First-principles data

CsCd₄Bi₃ [P4/mmm] / r2SCAN+rVV10 / net magnetization 0.00 μ_B/atom
Cu3MgBr5 [P1] / r2SCAN+rVV10 / net magnetization 0.00 μ_B/atom